Calculated properties

- monoclinic Sr3Cu2Ga4 (C2/m): r2SCAN width of the hyperbolic frequency range 0.00 eV, average interband dielectric loss factor ε″ over the 800–2500 nm band 36
- tetragonal CaY2In (P4/mmm): r2SCAN width of the hyperbolic frequency range 0.00 eV, average interband dielectric loss factor ε″ over the 800–2500 nm band 30
- Y6GaAl2 (Immm): r2SCAN width of the hyperbolic frequency range 0.00 eV, average interband dielectric loss factor ε″ over the 800–2500 nm band 37
- trigonal Pd4Cu3Al2 (P-3m1): r2SCAN width of the hyperbolic frequency range 0.00 eV, average interband dielectric loss factor ε″ over the 800–2500 nm band 40
- orthorhombic Ca2MgCu (Cmcm): r2SCAN width of the hyperbolic frequency range 0.00 eV, average interband dielectric loss factor ε″ over the 800–2500 nm band 32
- rhombohedral MgRh4Zn2Sn (R-3m): r2SCAN width of the hyperbolic frequency range 0.00 eV, average interband dielectric loss factor ε″ over the 800–2500 nm band 18
- SrAg8In4 (I4/mmm): r2SCAN width of the hyperbolic frequency range 0.00 eV, average interband dielectric loss factor ε″ over the 800–2500 nm band 40
- orthorhombic Sr3MgIn2 (Cmmm): r2SCAN width of the hyperbolic frequency range 0.00 eV, average interband dielectric loss factor ε″ over the 800–2500 nm band 15
- tetragonal La2Pd5Si2 (P4/mmm): r2SCAN width of the hyperbolic frequency range 0.00 eV, average interband dielectric loss factor ε″ over the 800–2500 nm band 26
- orthorhombic Ba2Zn2Sn3 (Cmcm): r2SCAN width of the hyperbolic frequency range 0.00 eV, average interband dielectric loss factor ε″ over the 800–2500 nm band 22
- rhombohedral Hf6Al7 (R-3m): r2SCAN width of the hyperbolic frequency range 0.00 eV, average interband dielectric loss factor ε″ over the 800–2500 nm band 45
- orthorhombic Y2PdCu3 (Pmm2): r2SCAN width of the hyperbolic frequency range 0.00 eV, average interband dielectric loss factor ε″ over the 800–2500 nm band 40
- Mg6InSn (P4/mmm): r2SCAN width of the hyperbolic frequency range 0.00 eV, average interband dielectric loss factor ε″ over the 800–2500 nm band 34
- Y4In5 (P63/mcm): r2SCAN width of the hyperbolic frequency range 0.00 eV, average interband dielectric loss factor ε″ over the 800–2500 nm band 47
- tetragonal La2Mg2Ru (I4/mmm): r2SCAN width of the hyperbolic frequency range 0.00 eV, average interband dielectric loss factor ε″ over the 800–2500 nm band 39
- tetragonal Zr4ZnP (P4/mcc): r2SCAN width of the hyperbolic frequency range 0.00 eV, average interband dielectric loss factor ε″ over the 800–2500 nm band 43
- hexagonal BaGa3 (P6_3/mmc): r2SCAN width of the hyperbolic frequency range 0.00 eV, average interband dielectric loss factor ε″ over the 800–2500 nm band 32
- orthorhombic Ba6SrMg5 (Immm): r2SCAN width of the hyperbolic frequency range 0.00 eV, average interband dielectric loss factor ε″ over the 800–2500 nm band 28
- orthorhombic Pr2Co2Al (Immm): r2SCAN width of the hyperbolic frequency range 0.00 eV, average interband dielectric loss factor ε″ over the 800–2500 nm band 38
- orthorhombic Y2RhIn3 (Pmm2): r2SCAN width of the hyperbolic frequency range 0.00 eV, average interband dielectric loss factor ε″ over the 800–2500 nm band 32
- tetragonal TiCu4ZnAl2 (P4/mmm): r2SCAN width of the hyperbolic frequency range 0.00 eV, average interband dielectric loss factor ε″ over the 800–2500 nm band 36
- Ca3Zn2Al9 (Immm): r2SCAN width of the hyperbolic frequency range 0.00 eV, average interband dielectric loss factor ε″ over the 800–2500 nm band 48
- CaAg2Ge2 (P4/nmm): r2SCAN width of the hyperbolic frequency range 0.00 eV, average interband dielectric loss factor ε″ over the 800–2500 nm band 37
- hexagonal Nb4InC2S (P-6m2): r2SCAN width of the hyperbolic frequency range 0.00 eV, average interband dielectric loss factor ε″ over the 800–2500 nm band 45
- orthorhombic Y4Te3S (Cmmm): r²SCAN+rVV10 width of the hyperbolic frequency range 0.00 eV, average interband dielectric loss factor ε″ over the 800–2500 nm band 20
- tetragonal Rh2CuSb (I4/mmm): r2SCAN width of the hyperbolic frequency range 0.00 eV, average interband dielectric loss factor ε″ over the 800–2500 nm band 16
- LiY6In5 (Cmmm): r2SCAN width of the hyperbolic frequency range 0.00 eV, average interband dielectric loss factor ε″ over the 800–2500 nm band 27
- trigonal ScMgAu2Ga2 (P-3m1): r2SCAN width of the hyperbolic frequency range 0.00 eV, average interband dielectric loss factor ε″ over the 800–2500 nm band 22
- tetragonal CaYSc2 (P4mm): r2SCAN width of the hyperbolic frequency range 0.00 eV, average interband dielectric loss factor ε″ over the 800–2500 nm band 33
- monoclinic Y6Ge2BiSe3 (C2/m): r²SCAN+rVV10 width of the hyperbolic frequency range 0.00 eV, average interband dielectric loss factor ε″ over the 800–2500 nm band 4.5
- hexagonal SnTa3Se6 (P6_3/mcm): r2SCAN width of the hyperbolic frequency range 0.06 eV, average interband dielectric loss factor ε″ over the 800–2500 nm band 2.4
- tetragonal CaLa2MgNi (P4/mmm): r2SCAN width of the hyperbolic frequency range 0.00 eV, average interband dielectric loss factor ε″ over the 800–2500 nm band 31